First-principles data

- Ni16USi7O32 (P-43m): r²SCAN+U unit-cell volume (56 atoms) 543.8 Å³
- Cs4(SO4)Te (Pmc2_1): hybrid DFT (HSE06) volume of the unit cell (Z = 2) 612.4 Å³
- CdTe (cadmium telluride): HSE06+D3 conventional cell volume 269.3 Å³, number of formula units Z 4
- La2ScAlO6 (Fm-3m): DFT (r2SCAN) unit cell volume (40 atoms) 478.7 Å³
- Co4GeSi3 (Amm2): DFT-PBEsol cell volume 180.2 Å³, number of formula units Z 2
- Pt5Au3 (R-3m): DFT-PBEsol cell volume V (hexagonal axes, 24 atoms) 376.3 Å³
- Hf2NbWC4 (Pmmn): DFT (r2SCAN) cell volume 183.8 Å³, number of formula units Z 2
- Cs2Al2Sb2S (C2/m): PBEsol+D3(BJ) unit cell volume 437.1 Å³, number of formula units Z 2